{"formula": "PtFe₄Ta", "sg": "F4̄3m", "xc": "r²SCAN", "remark": "metallic, and in good metals electrons carry most of the heat", "bulk-to-shear modulus ratio": 2.03, "longitudinal elastic wave velocity (v_l) [km s⁻¹]": 5.29, "transverse elastic wave velocity v_t [km s⁻¹]": 2.88, "Debye-averaged speed of sound [km s⁻¹]": 3.22, "T_D [K]": 407, "κ_ph,min [W m⁻¹ K⁻¹]": 1.1}
{"formula": "PdTaCu₃Te₄", "sg": "P4̄3m", "xc": "r²SCAN+rVV10", "formation energy [eV per atom]": -0.2}
{"formula": "BeB₂C₂", "sg": "Pmmn", "case": "T = 300 K", "xc": "r²SCAN", "wavenumber below which vibrational modes carry 50% of the heat current [cm-1]": 216, "wavenumber below which vibrational modes carry 90% of the heat current [cm-1]": 398}
{"formula": "Al₂In₅Sb₇", "sg": "I4̄m2", "xc": "GGA-PBEsol", "volume per atom [Å3/atom]": 33}
{"formula": "Zn₄Rh₅Cr", "sg": "P4/mmm", "xc": "r²SCAN + spin-orbit coupling", "MAE density [MJ/m³]": 0.34, "magnetic anisotropy energy (MAE) [meV per magnetic atom]": 0.29}
{"formula": "IrYSrO₆", "sg": "P3̄1c", "xc": "r²SCAN", "shear modulus μ [GPa]": 37.3, "Young's modulus of elasticity [GPa]": 97.4, "Poisson ratio (ν)": 0.31, "calculated density [g/cm³]": 5.69, "bulk modulus B [GPa]": 71.1, "universal anisotropy index A^U": 1.2}
{"formula": "BaZnC₂O₆", "sg": "R3̄", "xc": "r²SCAN", "volume per atom [Å3/atom]": 12}
{"formula": "Pd₇As", "sg": "Fm3̄m", "xc": "r²SCAN", "principal component of the electric field gradient at the arsenic site [×10²¹ V/m²]": 0.00}
{"formula": "InAgSe₂", "sg": "R3̄m", "case": "(0001) surface, outermost layer half a layer of In, subsurface Se", "xc": "r²SCAN", "work function φ [eV]": 5.3}
{"formula": "In₆Au₇Sb₂", "sg": "P3̄m1", "case": "neutral O interstitial defect (Oᵢ), 45-atom supercell", "xc": "HSE", "DOS near E_F (about ±0.4 eV) [states/eV per atom]": 0.303}
{"formula": "TaBa₂Li₃N₄", "sg": "C2/c", "case": "(001) surface, outermost layer Li, subsurface BaN", "xc": "r²SCAN", "outward displacement of the outermost Li atoms relative to the slab centre [Å]": -0.24}
{"formula": "AlHg₂CuSe₄", "sg": "I4̄", "case": "electron carriers", "xc": "HSE06 + spin-orbit coupling", "S (300 K, doping 1e+18 cm⁻³) [μV/K]": -194, "S (300 K, doping 1e+19 cm⁻³) [μV/K]": -62}
{"formula": "Sr5PbSe6", "sg": "P-31m", "xc": "PET-MAD-S 1.6 (machine-learned potential)", "formation energy [eV per atom]": -2.0}
{"formula": "ZnPb₄S₅", "sg": "I4", "case": "keeping the Pb₄CdS₅ lattice", "xc": "r²SCAN", "theoretical direct band gap [eV]": 1.609}
{"formula": "TlK₃Rb₂F₆", "sg": "C2/m", "xc": "r²SCAN + spin-orbit coupling", "valence-band spin splitting [meV]": 0.00, "spin-splitting parameter α of the valence band [eV Å]": 0.00, "spin-orbit-induced spin splitting in the conduction band [meV]": 0.00, "coefficient α of the linear-in-k spin splitting in the conduction band [eV Å]": 0.00}
{"formula": "Pb₂K₂O₃", "sg": "I2₁3", "xc": "HSE", "theoretical smallest direct gap [eV]": 2.35}
{"formula": "GaNiTi₂", "sg": "P4/mmm", "xc": "r²SCAN", "perceptual lightness L*": 77, "a* (CIELAB colour)": -1, "color parameter b*": -1, "C*": 1}
{"formula": "CdZn3O4", "sg": "P3m1", "case": "at 300 K", "xc": "r²SCAN", "median mean free path of heat carriers [nm]": 31, "median phonon group velocity (heat-carrying modes) [km s⁻¹]": 2.2, "median relaxation time τ of the heat carriers [ps]": 16}
{"formula": "F-43m InSb(110) on P63/mmc BN(0001)", "xc": "r²SCAN+rVV10", "interface separation energy [J/m^2]": 0.211, "minimum atom–atom distance between film and substrate [Å]": 3.60, "interfacial dipole [eV]": 0.207}
{"formula": "Tl₅RbCl₆", "sg": "C2/m", "xc": "r²SCAN+rVV10", "d_NN(Tl–Cl) [Å]": 3.17, "d_NN(Rb–Cl) [Å]": 3.21}
{"formula": "AgNi₃", "sg": "Pm3̄m", "xc": "BLYP", "spin polarization ratio near the Fermi energy [%]": -75.87, "largest single-site spin moment (m_max) [μB]": 0.570}
{"formula": "Zr₂NpK₃Te₆", "sg": "P1̄", "xc": "r²SCAN+rVV10", "saturation magnetization [T]": 0.18, "spin polarisation at the Fermi level [%]": 71}
{"formula": "IrFe₂Zr₃", "sg": "P4/mmm", "xc": "r²SCAN", "interband contribution to ε_2 at 0.5 eV": 49, "interband contribution to ε_2 at 0.75 eV": 41, "interband contribution to ε_2 at 1 eV": 35, "interband contribution to ε_2 at 1.25 eV": 31, "interband contribution to ε_2 at 1.5 eV": 29, "interband contribution to ε_2 at 2 eV": 21}
{"formula": "orthorhombic Zr₃AlN(001)/cubic HfO₂(111) interface", "xc": "r²SCAN+rVV10", "remark": "this method failed a lab check: work of separation", "interface separation energy [J/m^2]": 1.84}
{"formula": "La3NiPt2In3", "sg": "P-62m", "xc": "r²SCAN", "volume per atom [Å3/atom]": 23}
{"formula": "GaMnFe₂", "sg": "P4/mmm", "case": "(111) surface, outermost layer GaMnFe2, subsurface GaMnFe2", "xc": "r²SCAN", "magnetic moment within the atomic spheres of the uppermost Mn atoms [μB]": 3.70, "magnetic moment within the atomic spheres of the uppermost Fe atoms [μB]": 2.83}
{"formula": "La₀.₅Si₀.₅O₁.₀₇N₀.₄₆–GaN interface", "xc": "r²SCAN with hybrid band edges", "remark": "a learned potential made the glass; this method failed a lab check: barrier for electrons", "conduction band lineup (La₀.₅Si₀.₅O₁.₀₇N₀.₄₆ measured from GaN) [eV]": 1.754}
{"formula": "InCs₂As", "sg": "Amm2", "xc": "r²SCAN+rVV10", "per-atom electron population of the occupied Cs(5p) states": 5.9, "centre of gravity of the occupied Cs 5p states with respect to the top of the valence band [eV]": -9.96, "per-atom electron population of the occupied In(5s) states": 1.5, "centre of gravity of the occupied In 5s states with respect to the top of the valence band [eV]": -4.51, "per-atom electron population of the occupied In(5p) states": 1.9, "per-atom electron population of the occupied As(4s) states": 1.7}
{"formula": "Sn₄GeTe₅", "sg": "I4", "case": "holes in the valence band", "xc": "HSE06 + spin-orbit coupling", "peak τ-scaled power factor σS²/τ at 300 K under the constraint abs(S) ≥ 100 μV K⁻¹ [×10¹⁰ W/(m K² s)]": 18}
{"formula": "Co5Mo3", "sg": "P4/mmm", "xc": "r²SCAN+rVV10", "remark": "doubtful: it includes the strain energy of another functional's geometry", "formation energy [eV per atom]": 0.2}
{"formula": "NbTaCu₆S₈", "sg": "P4̄m2", "xc": "HSE", "theoretical E_g^SOC [eV]": 2.66}
{"formula": "CuYKBr₅", "sg": "C2/c", "xc": "r²SCAN+rVV10", "hole effective mass along the b axis [m_0]": 4.0, "effective mass of holes in the a direction [m_0]": 6.7, "effective hole mass along the ab-plane normal [m_0]": 20}